Calculations on Al2In5As4P3 (R3m) (strained +4.5% in shear between [1-100] and [0001]) with GGA-PBEsol yield a lowest zone-center optical phonon frequency (negative if imaginary) of 26.63 cm⁻¹. With MACE-MPA-0 (machine-learned potential), we obtain for W3NiB4 (Cm) (strained +3.6% in shear between [100] and [010]) a lowest zone-center optical phonon frequency (negative if imaginary) of 76.10 cm⁻¹. With PET-OMAD-S (machine-learned potential), we obtain for MgPb4TeSe4 (I4/m) (fixed Pb4CdTeSe4 cell) a lowest zone-center optical phonon frequency (negative if imaginary) of 32.80 cm⁻¹. Calculations on GaCs2F5 (P4/mmm) with GGA-PBEsol yield a lowest zone-center optical phonon frequency (negative if imaginary) of 50.56 cm⁻¹, a mean electronic dielectric constant ε∞ of 2.156, an orientationally averaged refractive index in the long-wavelength limit of 1.468 and a birefringence Δn (ne − no) of 0.040. Calculations on TaAlPb2O6 (Fm-3m) with WC yield a lowest zone-center optical phonon frequency (negative if imaginary) of 77.05 cm⁻¹. With MACE-MPA-0 (machine-learned potential), we obtain for GaKO2 (P6_3/mmc) a lowest zone-center optical phonon frequency (negative if imaginary) of 63.03 cm⁻¹. With r²SCAN+D3(BJ), we obtain for ZrVS4 (Cm) (on the lattice of ZrMoS4) a lowest zone-center optical phonon frequency (negative if imaginary) of 95.48 cm⁻¹. With GGA-PBEsol, we obtain for ordered LiBeP0.5Sb0.5 (P4mm) (fixed Li2Be2PAs cell) a lowest zone-center optical phonon frequency (negative if imaginary) of 104.3 cm⁻¹.